According to PBEsol, Zr₃LiP₄ (Cmmm) has a unit cell volume of 285.8 Å³, a number of atoms in the cell of 16 and a volume per atom of 17.86 Å³.

According to PBEsol, NiScInO₄ (I4mm) has a unit cell volume of 151.7 Å³ and a number of atoms in the cell of 14.

According to PBEsol, AcSr₂NaSe₄ (P2/m) has a unit cell volume of 237.4 Å³, a number of formula units Z of 1 and a volume per atom of 29.67 Å³.

According to revTPSS, PbZn3O4 (P-4m2) has a unit-cell volume (8 atoms) of 110.4 Å³ and a volume per atom of 13.80 Å³.